CeRhIn5 in P4/mmm; MS2 (remark: in its own antiferromagnetic order); total magnetic moment per formula unit: 0.00 μB
C12H8N4NiO2 in P21/c; r²SCAN+rVV10; total spin moment per formula unit: 0.00 μB